## tetragonal Ag2Pd5V (space group I4/mmm)
r2SCAN results
formation energy relative to the convex hull: 5 meV atom⁻¹
atomization energy per atom: 4.04 eV/atom
DOS(EF): 0.56 per eV per atom
γ_band: 10.56 mJ/(mol K²)
crystallographic density Dx: 10.84 g/cc